Simulation summary

Task: estimate the r2SCAN meta-GGA result for Be₁₅CrO₁₆ (Cm, No. 8).
Answer: unit cell volume (Z = 2) 460.2 Å³

Task: estimate the r2SCAN+rVV10 result for TlInAs₂ (Cmmm, No. 65).
Answer: volume of the unit cell 492.5 Å³ and number of formula units Z 4

Task: estimate the r2SCAN meta-GGA result for BeCd2ZnTe4 (R3m).
Answer: unit cell volume (hexagonal axes) 728.2 Å³ and number of atoms in the cell 24

Q: What does DFT (PBEsol) give for CoIrIn2 (Fm-3m)?
A: The unit cell volume (16 atoms) is 252.8 Å³ and the volume per atom is 15.80 Å³.

Q: What does rev-vdW-DF2 give for WHfMo₂S₈ (P6̄m2, No. 187)?
A: The volume of the unit cell is 225.2 Å³ and the number of formula units Z is 1.

Task: estimate the DFT (PBEsol) result for body-centered cubic Pd.
Answer: conventional cell volume (2 atoms) 29.44 Å³

Task: estimate the r2SCAN meta-GGA result for CoCuAl₂ (Fm3̄m, No. 225).
Answer: unit cell volume 192.8 Å³ and number of atoms in the cell 16

Task: estimate the PET-MAD-S 1.6 (machine-learned potential) result for Ga₅AlN₄As₂ (P3m1, No. 156).
Answer: unit cell volume 174.4 Å³, number of atoms in the cell 12 and volume per atom 14.53 Å³

Q: What does r2SCAN meta-GGA give for Ni₆Ag₂SnPb₁₁ (Pm, No. 6)?
A: The volume of the unit cell (Z = 1) is 447.1 Å³.

Q: What does HSE06 hybrid DFT give for Nb3Br8 (R-3m)?
A: The volume of the conventional unit cell (hexagonal axes) is 1909 Å³ and the number of atoms in the cell is 66.

Q: What does DFT (PBEsol) give for ZrPtGa2 (Pnma)?
A: The unit cell volume (Z = 4) is 262.7 Å³ and the volume per atom is 16.42 Å³.

Task: estimate the r2SCAN meta-GGA result for Nd₃IrO₇ (Pm, No. 6).
Answer: unit cell volume (Z = 2) 310.0 Å³

Task: estimate the DFT (PBEsol) result for Ge₄Se₅O₃ (P1, No. 1).
Answer: volume of the conventional unit cell (Z = 1) 270.8 Å³

Q: What does vdW-DF-cx give for KTlZn₂As₂ (P3̄m1, No. 164)?
A: The volume of the unit cell (Z = 1) is 153.4 Å³.

Q: What does r2SCAN+U give for Li₄Al₃Cr₃Sb₂O₁₆ (Cm, No. 8)?
A: The conventional cell volume is 544.3 Å³ and the number of formula units Z is 2.

Q: What does r2SCAN+rVV10 give for Ga6Se7 (P3m1)?
A: The unit cell volume (13 atoms) is 314.5 Å³.

Q: What does r2SCAN+rVV10 give for scheelite LaNbO₄?
A: The unit cell volume is 335.5 Å³, the number of formula units Z is 4 and the volume per atom is 13.98 Å³.

Q: What does GFN1-xTB (tight binding) give for In5As4Sb (I-4)?
A: The unit cell volume (20 atoms) is 585.6 Å³.

Q: What does r2SCAN meta-GGA give for Mo₂N (I4₁/amd, No. 141)?
A: The cell volume is 143.5 Å³ and the number of atoms in the cell is 12.

Task: estimate the r2SCAN+rVV10 result for Fe₃Ni₃Sb₄ (C2/m, No. 12).
Answer: cell volume 2643 Å³ and number of formula units Z 16

Q: What does r2SCAN0 give for Sr8Ca7CrO16 (P-1)?
A: The cell volume V is 484.8 Å³, the number of atoms in the cell is 32 and the volume per atom is 15.15 Å³.

Q: What does r2SCAN+rVV10 give for LaGeI (P-3m1)?
A: The unit cell volume (6 atoms) is 194.4 Å³.

Q: What does r2SCAN+rVV10 give for Mg₂CdZn₂Se₅ (Imm2, No. 44)?
A: The unit-cell volume (20 atoms) is 499.4 Å³ and the volume per atom is 24.97 Å³.

Q: What does GFN1-xTB (tight binding) give for GeSi₁₄C (P3m1, No. 156)?
A: The volume of the conventional unit cell is 331.3 Å³ and the number of formula units Z is 1.